Calculated properties

- Rb$_{2}$Nb$_{3}$Tc$_{3}$Te$_{6}$ (No. 174): DFT-PBEsol mean atomic volume 27.5 Å3/atom
- Ta2VCo (Fm-3m): DFT (r2SCAN) theoretical density 13.10 g/cm³, energy relative to competing phases 105 meV atom⁻¹, cohesive energy per atom 6.40 eV atom⁻¹, N(E$_{F}$) 0.54 per eV per atom
- Ta$_{4}$MnB$_{5}$ (No. 63): DFT (r2SCAN) theoretical density 12.87 g/cm³, energy relative to competing phases 30 meV atom⁻¹, cohesive energy per atom 7.37 eV atom⁻¹, N(E$_{F}$) 0.21 per eV per atom
- Cs2CuAsSe4 (Fddd): r²SCAN+rVV10 theoretical density 4.64 g/cm³, energy relative to competing phases 38 meV atom⁻¹, cohesive energy per atom 3.17 eV atom⁻¹
- Cs$_{2}$Pd$_{3}$Se$_{4}$ (No. 166): DFT (r2SCAN) formation energy -0.86 eV atom⁻¹
- RaPt (P63/mmc): DFT (r2SCAN) formation energy -0.76 eV atom⁻¹
- NiZr$_{2}$S$_{4}$ (No. 6): DFT (r2SCAN) formation energy -1.57 eV atom⁻¹
- Rh$_{6}$BiSbAs$_{3}$ (No. 187): PBEsol with the coupling to phonons electronic specific heat coefficient γ 17.71 mJ/(mol K²)
- Li$_{2}$ZrN$_{2}$ (No. 164), ε_[11-20] = +2%, uniaxial: DFT-PBEsol lowest optical phonon frequency at Γ (imaginary shown as negative) 190.5 cm^-1, basal-plane (⊥ c) lattice thermal conductivity at T = 300 K 14.01 W/(m·K), κ$_{L}$ along the c axis at 300 K 6.889 W/(m·K)
- TaSiC$_{2}$ (No. 156): DFT-PBEsol DOS within ~0.2 eV of E$_{F}$ 0.482 states/eV per atom, avg. Fermi velocity v$_{F}$ 3.354 10⁵ m/s, arithmetic mean of the Voigt and Reuss shear moduli 101.0 GPa, aggregate Young's modulus Y (VRH) 260.9 GPa, stiffness matrix element C11 379.2 GPa, stiffness matrix element C12 125.5 GPa
- Mg$_{2}$Ni$_{3}$B (No. 166): SevenNet-0 (machine-learned potential) arithmetic mean of the Voigt and Reuss shear moduli 50.89 GPa, aggregate Young's modulus Y (VRH) 136.6 GPa, stiffness matrix element C11 235.5 GPa, stiffness matrix element C12 117.1 GPa, stiffness matrix element C13 91.50 GPa, stiffness matrix element C33 230.3 GPa
- CsHfIO6 (P4122): hybrid DFT (HSE06) theoretical electronic band gap 2.29 eV
- Co5Ge2Si3 (P4/mmm): MACE-MPA-0 (machine-learned potential) arithmetic mean of the Voigt and Reuss shear moduli 34.31 GPa, aggregate Young's modulus Y (VRH) 97.20 GPa, stiffness matrix element C11 264.4 GPa, stiffness matrix element C12 185.2 GPa, stiffness matrix element C13 165.4 GPa, stiffness matrix element C33 211.8 GPa
- ZnGeWO$_{6}$ (No. 149): hybrid DFT (HSE06) theoretical electronic band gap 3.66 eV
- Li$_{2}$MgPdO$_{3}$ (No. 47): DFT (r2SCAN) formation energy -1.89 eV atom⁻¹
- InGaN$_{2}$ (No. 156): DFT-PBEsol unit-cell parameter a 3.354 Å, cell length c 5.500 Å, theoretical density 6.587 g/cm³, nearest-neighbor distance averaged over all atoms 1.993 Å